Calculations on C12H16Cl4N2O6Pd (P-1) with r2SCAN+rVV10 yield a bandgap pressure coefficient α$_{P}$ of 35.8 meV/GPa, a calculated derivative of the band gap with respect to ln V of -0.54 eV, a calculated V(∂E$_{g}$^dir/∂V) of -0.64 eV and a bulk modulus of 15.2 GPa.
Calculations on SrCo3(PO4)3 (Imma) with r2SCAN+U yield a bandgap pressure coefficient α$_{P}$ of -14.6 meV/GPa, a calculated derivative of the band gap with respect to ln V of 1.71 eV, a calculated V(∂E$_{g}$^dir/∂V) of 1.70 eV, a volume dependence of the magnetic moment, ∂ln m/∂ln V of 0.08 and a bulk modulus of 117 GPa.
With r2SCAN+rVV10, we obtain for Ba2MgZrSe5 (Cmc21) a bandgap pressure coefficient α$_{P}$ of -76.8 meV/GPa, a calculated derivative of the band gap with respect to ln V of 3.14 eV, a calculated V(∂E$_{g}$^dir/∂V) of 2.80 eV and a bulk modulus of 40.9 GPa.
Calculations on AcCoIrO6 (P312) with r2SCAN+U yield a bandgap pressure coefficient α$_{P}$ of -15.6 meV/GPa, a calculated derivative of the band gap with respect to ln V of 2.27 eV, a calculated V(∂E$_{g}$^dir/∂V) of 1.05 eV, a volume dependence of the magnetic moment, ∂ln m/∂ln V of 0.31 and a bulk modulus of 146 GPa.
With r2SCAN+rVV10, we obtain for monoclinic C$_{13}$H$_{13}$N$_{3}$O$_{4}$ (Pc) a bandgap pressure coefficient α$_{P}$ of -180 meV/GPa, a calculated derivative of the band gap with respect to ln V of 2.61 eV, a calculated V(∂E$_{g}$^dir/∂V) of 1.72 eV and a bulk modulus of 14.5 GPa.
With r2SCAN+rVV10, we obtain for Ag3(PF6)F2 (C222) a bandgap pressure coefficient α$_{P}$ of -171 meV/GPa, a calculated derivative of the band gap with respect to ln V of 2.67 eV, a calculated V(∂E$_{g}$^dir/∂V) of 2.67 eV and a bulk modulus of 15.7 GPa.
Calculations on rhombohedral ordered Hg$_{0.5}$Cd$_{0.5}$S (R3m) with r2SCAN+rVV10 yield a bandgap pressure coefficient α$_{P}$ of 26.6 meV/GPa, a calculated derivative of the band gap with respect to ln V of -1.67 eV, a calculated V(∂E$_{g}$^dir/∂V) of -1.67 eV and a bulk modulus of 62.6 GPa.
Calculations on monoclinic B2 La3 N5 (P2$_{1}$/c) with r2SCAN yield a bandgap pressure coefficient α$_{P}$ of -5.5 meV/GPa, a calculated derivative of the band gap with respect to ln V of 0.72 eV, a calculated V(∂E$_{g}$^dir/∂V) of 0.74 eV and a bulk modulus of 130 GPa.